Calculated properties

Ga25Ge40Se35 glass (at.%) | r2SCAN with HSE06's shift (remark: a learned potential made the glass) | n (λ = 1550 nm) 3.685
Ag5As6Se89 glass (at.%) | r2SCAN with HSE06's shift (remark: a learned potential made the glass) | n (λ = 1550 nm) 2.985
amorphous Ge19Ga11Se70 | r2SCAN with HSE06's shift (remark: a learned potential made the glass) | n (λ = 1550 nm) 2.528
As31Te17Se52 glass (at.%) | r2SCAN with HSE06's shift (remark: a learned potential made the glass) | n (λ = 1550 nm) 3.232
Ge36Sb30Te34 glass (at.%) | r2SCAN with HSE06's shift (remark: a learned potential made the glass) | n (λ = 1550 nm) 5.166
amorphous Ge31Sb18Te34Se17 | r2SCAN with HSE06's shift (remark: a learned potential made the glass) | n (λ = 1550 nm) 4.601
Ge44As21Se35 glass (at.%) | r2SCAN with HSE06's shift (remark: a learned potential made the glass) | n (λ = 1550 nm) 3.935
Sb44S56 glass (at.%) | r2SCAN with HSE06's shift (remark: a learned potential made the glass) | n (λ = 1550 nm) 2.965
In12Sb40Te27Se21 glass (at.%) | r2SCAN with HSE06's shift (remark: a learned potential made the glass) | n (λ = 1550 nm) 4.683
amorphous As8Se92 | r2SCAN with HSE06's shift (remark: a learned potential made the glass) | n (λ = 1550 nm) 2.651
amorphous As14Se86 | r2SCAN with HSE06's shift (remark: a learned potential made the glass) | n (λ = 1550 nm) 2.676
As30Te31Se39 glass (at.%) | r2SCAN with HSE06's shift (remark: a learned potential made the glass) | n (λ = 1550 nm) 3.544
In13As36Sb20S31 glass (at.%) | r2SCAN with HSE06's shift (remark: a learned potential made the glass) | n (λ = 1550 nm) 4.055
amorphous Ge30Se52S18 | r2SCAN with HSE06's shift (remark: a learned potential made the glass) | n (λ = 1550 nm) 2.359